Computed values

Formula & Symmetry & System & Method & Remark & Result & expt. \\
\hline
Cs$_2$F$_2$H$_4$K$_3$Na & C2 & +0.5% biaxial strain in the (001) plane & r2SCAN & - & strain energy E$_s$ 0.113 meV atom⁻¹; mean in-plane stress σ$_∥$ (positive = tensile) 0.152 GPa & - \\
Cs$_2$PbSeTe & P2$_1$/m & - & r²SCAN+rVV10 & - & atomic volume 47.9 A^3/atom & - \\
Na5Ca4V4O17 & I-4 & - & r²SCAN+U & - & formation enthalpy -2.67 eV atom⁻¹ & - \\
La & P6/mmm & - & r2SCAN & - & optical reflectivity R at 450 nm 72 %; optical reflectivity R at 550 nm 71 %; optical reflectivity R at 633 nm 69 %; optical reflectivity R at 650 nm 69 % & - \\
Cu2O & - & As migration by the interstitial mechanism, cuprite, charge -1 & r2SCAN & The lowest form's or the saddle's largest moves, in the smaller cell and then in HSE06, add up to over 0.8 Å, so HSE06's value is less sure; this method missed its lab check & ΔE$_m$ for three-dimensional migration 0.75 eV & - \\
CoTiRhSe4 & Cm & - & r2SCAN & - & formation enthalpy -0.79 eV atom⁻¹ & - \\
enargite AsCu$_3$S$_4$ & - & (110) facet, outermost layer CuS, subsurface CuS and CuS, from the bulk band edges & r2SCAN & - & CBM depth below vacuum 4.73 eV & - \\
ilmenite-type MgO$_3$Ti & - & V$_{Ti}$ center & r²SCAN with HSE06 band edges & - & number of unpaired electrons in the -4 charge state 0.00 & - \\
BaO$_3$Ti & Cmc2$_1$ & - & r²SCAN, of the electrons alone, at long wavelengths & - & optical anisotropy Δn 0.114; refr. index 2.272 & BaO3Ti (P4mm): size of the birefringence 0.064 (single crystal, at 600 nm), refractive index 2.4 (average) \\
AsCdP & I2$_1$2$_1$2$_1$ & n-type carriers & r²SCAN with spin–orbit coupling & The undoped crystal's own electrons and holes change the coefficient by 10 μV/K or more up to 10¹⁸ per cm³ at 900 K, and the second set's often at heavier doping and lower temperature too. Those values hang on the gap, and on giving electrons and holes the same relaxation time. r2SCAN usually makes a gap too narrow. HSE06 gives these bands a gap of 1.16 eV & max. power factor/τ (Seebeck magnitude ≥ 100 μV/K, T = 300 K) 5.1 ×10¹⁰ W/(m K² s) & - \\
Mo$_5$Ta$_4$Ti & P4/mmm & - & r2SCAN & - & bulk modulus B$_0$ 227 GPa & - \\
SrRhZn2 & Cmcm & - & r2SCAN & - & ω$_p$ 4.35 eV; v$_F$,rms 5.79 ×10⁵ m/s; product of electrical resistivity ρ and carrier mean free path λ 16.4 ×10⁻¹⁶ Ω m²; minimum plasma frequency 2.71 eV; ħω_p (max) 5.38 eV; ρ$_{0λ}$ along the best axis 11.6 ×10⁻¹⁶ Ω m² & - \\
CaCl$_6$CsIn & P312 & - & r²SCAN+rVV10 & - & electron band mass 0.97 m0 & - \\
InSi$_3$Sr$_4$ & Pmm2 & - & r2SCAN & metallic, and in good metals electrons carry most of the heat & B/G 1.33; compressional wave velocity 4.66 km s⁻¹; transverse elastic wave velocity v$_t$ 2.86 km s⁻¹; Debye-averaged speed of sound 3.15 km s⁻¹; Debye temperature 302 K; glass limit of κ$_{lat}$ 0.60 W/m-K & - \\
BiCuIn$_2$Sn & P3m1 & - & SG4 & - & formation enthalpy 0.07 eV atom⁻¹ & - \\
α-quartz SiO2 & P3221 & C on Si's site next to Hf on Si's site & r2SCAN & C_Si–Hf_Si can rearrange into a lower defect & binding energy of the complex for C$_{Si}^{1+}$ + Hf$_{Si}^{0}$ → (C$_{Si}$-Hf$_{Si}$)$^{1+}$ (> 0 is attractive) 0.96 eV; binding energy of the complex for C$_{Si}^{0}$ + Hf$_{Si}^{0}$ → (C$_{Si}$-Hf$_{Si}$)$^{0}$ (> 0 is attractive) 0.72 eV & - \\
Cs$_3$F$_8$Re & I4/mmm & - & r2SCAN & - & crystal density 4.98 g/cm3; formation energy with respect to competing phases 94 meV atom⁻¹; E$_{coh}$ per atom 4.09 eV atom⁻¹ & - \\
Au$_5$Mn & P$\bar{6}$2m & +4.5% shear strain between [0001] and [1-100] & HSE06 & - & net spin moment 0.79 Bohr magnetons per atom & - \\
K3Sr(BO3)2 & P-3m1 & - & HSE06 & - & calculated energy gap for one spin direction 5.38 eV & - \\
AlLa$_3$Y$_2$ & P4/mmm & - & SevenNet-0 (machine-learned potential) & - & lowest Γ-point phonon frequency excluding acoustic modes (imaginary reported as negative) 22.06 1/cm & - \\
BaCa3Te4 & P63/mmc & at 300 K & r²SCAN+rVV10 & - & lattice component of thermal conductivity (κ$_l$) 3.3 W/m-K; phonon thermal conductivity of the isotopically pure crystal 3.4 W/m-K; κ$_{ph}$ with boundary scattering for 100 nm grains 2.4 W/m-K; phonon thermal diffusivity D$_{ph}$ 2.8 mm²/s; C$_V$ 1.17 MJ/(m³ K); heat-capacity-weighted anharmonic phonon linewidth as a percentage of frequency 1.4 & - \\
melt-quenched amorphous O-In (40 at.% In, balance O) & - & Ag$_{In}$ center & HSE06 & this method failed its lab check; a learned potential made the glass; often metastable & std. dev. of the -1/-2 charge transition level (above VBM, over sites) 0.31 eV & - \\
Ag$_2$SiSnSr & I4mm & - & r2SCAN & - & formation enthalpy -0.32 eV atom⁻¹ & - \\
Co$_2$GaSc & P4/mmm & - & r2SCAN & The state that began with all its spins parallel has moments of quite other sizes, and lies 42 meV per spin above this order in r2SCAN, which is far less than in the model. So its spins don't follow the model, and none of these values can be relied on & AFM ordering temperature (T$_N$) 759 K; magnetic ordering temperature in the mean-field approximation 928 K; total magnon bandwidth W$_{mag}$ 987 meV; highest magnon speed 160 km s⁻¹ & - \\
GeRe$_8$ & I4/mmm & - & HSE06 & - & atomic volume 14.7 A^3/atom & - \\
Mg2SbN3 & C2/m & temperature: 600, bands: hse06, carriers: holes, doping: 19 & derived from AMSET without the carriers' screening of phonons (r²SCAN's bands fitted to HSE06's, with spin-orbit coupling), and from the phonons' Boltzmann equation (r²SCAN) & - & ZT_max (p-type, T = 600 K, κ$_{ph}$ scaled from 300 K) 0.177 & - \\
LaSc$_{2}$Cu & P4mm & at the lattice parameters of LaY$_{2}$Cu & r2SCAN & without LO-TO splitting & ω$_{max}$(Γ) 161 1/cm & - \\
melt-quenched amorphous O-La-Hf (18.2 at.% La and 18.2 at.% Hf, balance O) & - & In$_{Hf}$ center & HSE06 & this method missed its lab check; a learned potential made the glass & standard deviation over sites of the vertical charge transition level above the VBM, charge 0 to -1 0.35 eV; standard deviation over sites of the vertical charge transition level above the VBM, charge -2 to -1 0.51 eV; standard deviation over sites of the vertical charge transition level above the VBM, charge -2 to -3 0.40 eV; standard deviation over sites of the vertical charge transition level above the VBM, charge -3 to -2 0.22 eV & - \\
Cd$_2$GeSb$_4$Si & I$\bar{4}$ & at 3 GPa & r2SCAN & - & atomic volume 29.3 A^3/atom & - \\
HfIr$_2$LaSc & I$\bar{4}$m2 & 193Ir Mössbauer resonance & r2SCAN & - & Ir IS vs. Ir metal 2.57 mm/s & - \\
Na$_4$NiO$_3$Pb & P4/mmm & - & r2SCAN & - & crystal density 5.05 g/cm3; formation energy with respect to competing phases 185 meV atom⁻¹; E$_{coh}$ per atom 3.33 eV atom⁻¹; density of states at the Fermi energy 0.14 per eV per atom & - \\
Br$_6$InNa$_2$Sc & R3 & - & optPBE-vdW & - & formation enthalpy -1.74 eV atom⁻¹ & - \\